CaZn11Ge (C2/m) by r²SCAN → elastic stiffness constant C11 105 GPa, elastic stiffness constant C12 46.2 GPa, elastic stiffness constant C13 52.6 GPa, elastic stiffness constant C22 134 GPa, elastic stiffness constant C23 55.5 GPa, elastic stiffness constant C33 137 GPa
Ca1 Pd1 Y1 (C2/m) by r²SCAN → elastic stiffness constant C44 10.5 GPa, elastic stiffness constant C55 12.8 GPa, elastic stiffness constant C66 15.0 GPa, elastic stiffness constant C15 -8.8 GPa, elastic stiffness constant C25 2.5 GPa, elastic stiffness constant C35 -0.2 GPa
TlPbI3 (Cmcm) by r²SCAN+rVV10 → elastic stiffness constant C11 34.0 GPa, elastic stiffness constant C12 18.9 GPa, elastic stiffness constant C13 15.1 GPa, elastic stiffness constant C22 25.1 GPa, elastic stiffness constant C23 16.9 GPa, elastic stiffness constant C33 39.2 GPa
Cu1 Gd3 O6 (P1̄) by r²SCAN → elastic stiffness constant C11 228 GPa, elastic stiffness constant C12 103 GPa, elastic stiffness constant C13 125 GPa, elastic stiffness constant C22 329 GPa, elastic stiffness constant C23 65.5 GPa, elastic stiffness constant C33 163 GPa
Fe1 Mo3 N1 Pt1 (P2₁3) by r²SCAN → elastic stiffness constant C11 398 GPa, elastic stiffness constant C12 219 GPa, elastic stiffness constant C44 127 GPa
Ba2Ni(BO3)2 (C2/m) by r²SCAN+U → elastic stiffness constant C44 8.3 GPa, elastic stiffness constant C55 21.8 GPa, elastic stiffness constant C66 68.2 GPa, elastic stiffness constant C15 -6.5 GPa, elastic stiffness constant C25 12.4 GPa, elastic stiffness constant C35 -4.6 GPa
Al4 Ge9 La17 N33 (F4̄3m) by r²SCAN → elastic stiffness constant C11 213 GPa, elastic stiffness constant C12 97.8 GPa, elastic stiffness constant C44 57.9 GPa
Ag3 S6 Sc2 Y1 (C2/m) by r²SCAN → elastic stiffness constant C11 158 GPa, elastic stiffness constant C12 37.9 GPa, elastic stiffness constant C13 51.6 GPa, elastic stiffness constant C22 94.2 GPa, elastic stiffness constant C23 27.4 GPa, elastic stiffness constant C33 66.2 GPa